r²SCAN predicts that SrCaMgZn (space group P4mm) has a 400–700 nm absorption cross section per volume of a sphere in water in the small-particle limit of 36 μm²/μm³ and a 700–1350 nm absorption cross section per volume of a sphere in water in the small-particle limit of 7.4 μm²/μm³.